When Co<sub>3</sub>Sn<sub>2</sub> with 2/8 substitution of Sn atoms by Zn is calculated with r2SCAN, the relative formation volume is -8.26 %, the enthalpy of formation from the elements is 0.0552 eV/atom and the energy above competing phases is 0.070 eV/atom. When rhombohedral Li<sub>4</sub>NiGa<sub>2</sub> (space group #166) is calculated with r²SCAN, quasi-harmonic to first order, at constant pressure, with the electrons' part, if any, the constant-pressure heat capacity C<sub>p</sub> at 300 K computed with the r2SCAN functional is 159.6 J/(mol K). When tetragonal Rh<sub>5</sub>Co (space group #123) is calculated with PBEsol+DMFT, the coefficient of the T-linear term in the electronic heat capacity is 36.654 mJ/(mol K²). We ran r2SCAN on tetragonal Mg<sub>2</sub>Ni<sub>4</sub>C (space group #141) and found that its formation energy relative to the convex hull is 40 meV atom⁻¹, its cohesive energy per atom is 4.36 eV per atom, its electronic density of states at the Fermi level N(E<sub>F</sub>) is 0.53 per eV per atom, its unenhanced Sommerfeld coefficient γ is 8.68 mJ/(mol K²) and its ρ is 6.05 g/cc. We ran r2SCAN on Hf2Fe2In (space group Cmmm) and found that its formation energy relative to the convex hull is 132 meV atom⁻¹, its cohesive energy per atom is 5.01 eV per atom, its electronic density of states at the Fermi level N(E<sub>F</sub>) is 0.62 per eV per atom, its unenhanced Sommerfeld coefficient γ is 7.25 mJ/(mol K²), its ρ is 10.95 g/cc and its spin-orbit-corrected formation energy per atom is -0.129 eV per atom. When monoclinic Hf<sub>2</sub>Co<sub>3</sub>Ni<sub>4</sub> (space group #12) (-1.6% isotropic strain within the (010) plane) is calculated with PBEsol+DMFT, the coefficient of the T-linear term in the electronic heat capacity is 49.824 mJ/(mol K²). We ran r2SCAN on monoclinic LiBaPb<sub>2</sub> (space group #11) and found that its formation energy relative to the convex hull is 0.0 meV atom⁻¹, its cohesive energy per atom is 2.90 eV per atom, its electronic density of states at the Fermi level N(E<sub>F</sub>) is 0.39 per eV per atom, its unenhanced Sommerfeld coefficient γ is 3.72 mJ/(mol K²), its ρ is 7.22 g/cc and its spin-orbit-corrected formation energy per atom is -0.634 eV per atom. We ran r2SCAN on tetragonal La<sub>5</sub>Ag<sub>2</sub>Bi (space group #140) and found that its formation energy relative to the convex hull is 38 meV atom⁻¹, its cohesive energy per atom is 3.90 eV per atom, its electronic density of states at the Fermi level N(E<sub>F</sub>) is 1.00 per eV per atom, its unenhanced Sommerfeld coefficient γ is 18.80 mJ/(mol K²), its ρ is 7.28 g/cc and its spin-orbit-corrected formation energy per atom is -0.434 eV per atom.